SevenNet-l3i5+D3(BJ) (machine-learned potential) gives Te2SeO7 [Pmn21] a cell volume of 305.9 Å³ and a number of formula units Z of 2. r²SCAN predicts that HfTiCAs [P-3m1] has a cell volume of 116.6 Å³ and a number of formula units Z of 2. r2SCAN+rVV10 predicts that CoNb4Te4 [Pbam] has a cell volume of 935.3 Å³ and a number of formula units Z of 4. r²SCAN predicts that Mg3Al2N4 [C2/c] has a cell volume of 388.2 Å³ and a number of formula units Z of 4.